Calculated properties

formula, space group, method, edge ratio ν_high/ν_low of the lowest-lying vibrational band gap predicted by an ML potential (1 for a gapless spectrum), zero-point vibrational energy (ZPVE) from a machine-learning interatomic potential [meV atom⁻¹], harmonic lattice entropy at 298 K from ML force field phonons [J/(mol K)]
Li2ScRhSi2, P-1, "a learned potential, harmonic, on a structure that the potential relaxed and DFT didn't", 1.04, 48.9, 143.4
Ba2CoO3Br, P4/nmm, "a learned potential, harmonic, on a structure that the potential relaxed and DFT didn't", 1.21, 41.8, 206.5
NaNbV2O8, C2/m, "a learned potential, harmonic, on a structure that the potential relaxed and DFT didn't", 1.22, 70.4, 254
SrCaIBr3, P2_1, "a learned potential, harmonic, on a structure that the potential relaxed and DFT didn't", 1, 19.3, 273.6